{"compound": "LaPdSi3", "space_group": "I4mm", "method": "r²SCAN", "logarithmic average phonon frequency ω_log in r2SCAN [meV]": 19.2, "intrinsic London penetration depth calculated with r²SCAN [nm]": 49, "ξ0 (clean limit, r2SCAN) [nm]": 1827, "λ⟨ω²⟩ (r2SCAN) [meV²]": 253}
{"compound": "H6 Li1 Rh1 Sr2", "space_group": "Fm-3m", "method": "r²SCAN", "logarithmic average phonon frequency ω_log in r2SCAN [meV]": 55.8, "intrinsic London penetration depth calculated with r²SCAN [nm]": 82, "ξ0 (clean limit, r2SCAN) [nm]": 161, "r2SCAN superconducting gap anisotropy on the Fermi surface [%]": 22, "λ⟨ω²⟩ (r2SCAN) [meV²]": 4108}
{"compound": "B6 Mo1 Sc2", "space_group": "P6/mmm", "method": "r²SCAN", "logarithmic average phonon frequency ω_log in r2SCAN [meV]": 25.0, "λ⟨ω²⟩ (r2SCAN) [meV²]": 394}
{"compound": "Pb2 Ru1 Zr6", "space_group": "P-62m", "method": "r²SCAN", "logarithmic average phonon frequency ω_log in r2SCAN [meV]": 11.5, "intrinsic London penetration depth calculated with r²SCAN [nm]": 77, "ξ0 (clean limit, r2SCAN) [nm]": 30, "r2SCAN superconducting gap anisotropy on the Fermi surface [%]": 43, "λ⟨ω²⟩ (r2SCAN) [meV²]": 179}